Computed values

We ran HSE06+SOC on trigonal Bi₄In₂S₉ (P3̄c1) and found that its intrinsic Seebeck coefficient at 600 K with DOS scattering is -422 uV/K and its intrinsic Seebeck coefficient at 900 K with DOS scattering is -264 uV/K.
When cubic K₄BaU₃O₁₂ (Im3̄m) is calculated with r2SCAN+SOC, the intrinsic Seebeck coefficient at 900 K with DOS scattering is 949 uV/K.